Computed values

DFT-r2SCAN gives PdSe2 (palladium diselenide) (space group C2/c) a net moment per formula unit of 0.00 μB.